DFT results

CdPbBi2 (I-42d, tetragonal) by r2SCAN meta-GGA → unit cell volume (Z = 4) 637.4 Å³